According to HSE06, Y6RuTe5 [C2/m, monoclinic] has a max abs(m) in Ru atomic spheres of 0.21 μB.
According to r²SCAN, Th2Tc3Fe [C2/m] (no spin) has a calculated band gap of 0.00 eV.
According to r2SCAN+rVV10, Mg(ClO3)2·2H2O [P21/c, monoclinic] has an average electron effective mass of 2.60 m_e.
At the r²SCAN level, LaFe3Al9 [C2/m, monoclinic] shows a V_zz at the La nucleus of 8.60 ×10²¹ V/m², an asymmetry parameter of the electric field gradient at La of 0.71, a La NQCC (absolute value) of 42.8 MHz and a highest La NQR frequency of 8.68 MHz.
At the r2SCAN+rVV10 level, Li2CaNpCl8 [P-1, triclinic] shows an electron density-of-states effective mass of 10 m_e, an effective conduction band density of states (300 K) of 8.1e+20 cm^-3, a spacing of the two lowest conduction bands in the spin channel of the CBM of 0.03 eV, an energy separation to the opposite-spin conduction band minimum of 0.56 eV, a hole effective mass of 28 m_e and a hole density-of-states effective mass of 9.0 m_e.
At the PBE0 level, BaAgBi [P63/mmc, hexagonal] (biaxial ε_∥ = -1.5%, (11-20) plane) (remark: doubtful: the k-points may have missed a band edge, or a crossing of bands) shows a calculated band gap of 0.50 eV.
According to PBEsol+SOC, FeCoNiPt [Pmmm, orthorhombic] has an electronic density of states near the Fermi level (within about 0.4 eV) of 0.881 states/eV per atom, a max. atomic spin moment m_s of 2.832 μB and a largest magnitude of the atomic orbital moment μ_L of 0.081 μB.
At the PET-OMAD-S (machine-learned potential) level, a (1 0 0) slab of α-TiCu4 (thickness t = 8.7 Å) shows a specific surface energy of 2.27 J/m^2.
At the r2SCAN with HSE06 band edges level, crystalline Nb3AlN4/HfO2, interfacial oxygen 2 nm⁻² (remark: a learned potential made the glass; doubtful) shows a p-type Schottky barrier of 3.997 eV.
At the HSE06 level, Mg2Pb5S4Se3 [R3m, rhombohedral] shows an enthalpy of formation of -0.79 eV/atom.
At the r2SCAN+rVV10 with HSE06 band edges level, the Pm-3m TiRe(100)/P213 RuGe(100) interface (remark: this method failed a lab check: a barrier's change between two metals on one substrate) shows an n-type Schottky barrier of 0.34 eV and a p-type Schottky barrier of 0.21 eV.
According to SG4, WV2C2 [R-3m, rhombohedral] has an enthalpy of formation of -0.31 eV/atom.
According to r2SCAN+rVV10, HgIn2ThI6 [R3, rhombohedral] has a first-neighbor distance r(Th–I) of 3.06 angstrom, a first-neighbor distance r(Hg–In) of 3.34 angstrom and a first-neighbor distance r(In–I) of 3.34 angstrom.
According to HSE06, Sc2TeS2 [Immm, orthorhombic] has a high-frequency dielectric constant of 7.83, a refractive index n of 2.80, a birefringence of 0.410, a normal-incidence reflectivity from ε_∞ of 0.224 and an electronic contribution to the polarizability of 20.6 Å³ per formula unit.
According to r²SCAN, Cr2GeC MAX phase [P63/mmc] has a largest atomic magnetic moment of 2.15 μB, a μ_0M_s of 0.00 T, an absolute DOS spin polarization at E_F of 0.00 % and a magnetic energy difference ΔE = E_other − E_FM (lowest-energy other order) of -61 meV per magnetic atom.
According to r²SCAN, Ti3Mn3N [Fd-3m] has a net magnetization of 0.16 Bohr magnetons per atom.
At the r²SCAN level, AuIrS4 [P2/m, monoclinic] shows a C44 of 57.3 GPa, a C55 of 31.0 GPa, a C66 of 63.5 GPa, a C15 of 3.6 GPa, a C25 of -19.1 GPa and a C35 of -13.1 GPa.
According to r²SCAN, AcIr3Ge2 [P6/mmm, hexagonal] has a bandgap calculated with spin–orbit coupling (SOC) of 0.00 eV.
At the r²SCAN level, BaTi3Nb4O17 [Cmcm, orthorhombic] shows a calculated density of 4.86 g/cc.
At the HSE06 + spin-orbit coupling level, electrons as charge carriers in tetragonal bismuthyl bromide [P4/nmm, tetragonal] shows a maximum S²σ/τ at 300 K for abs(S) ≥ 100 μV/K of 4.1 ×10¹⁰ W/(m K² s).
According to r²SCAN, CsPbAsO4 [P21/m, monoclinic] has an enthalpy of formation of -1.63 eV/atom.
At the HSE06 level, Al on Mg's site in Cu2MgSnSe4 [I-4] shows a (+/0) defect level above the top of the valence band of 0.96 eV and a (+/0) defect level below the bottom of the conduction band of 0.01 eV.
At the r2SCAN shifted to the HSE06 gap level, MgScGaS4 [Imma, orthorhombic] shows a calculated optical absorption onset relative to E_g of 0.20 eV, a threshold energy for direct absorption of 10 per micrometer of 3.44 eV, an optical absorption coefficient for vertical transitions at a wavelength of 589 nm of 0.95 per μm and a η_max of an ideal 0.5 μm thick solar cell (direct transitions only) of 21.0 %.
At the PET-OMat-S (machine-learned potential) level, ordered Hf0.5Ti0.5NiGe2 [P4mm, tetragonal] shows a G_H of 64.51 GPa, a modulus of elasticity (Hill average) of 164.2 GPa, an elastic tensor component C11 of 189.4 GPa, an elastic tensor component C12 of 82.13 GPa, an elastic tensor component C13 of 92.04 GPa and an elastic tensor component C33 of 173.7 GPa.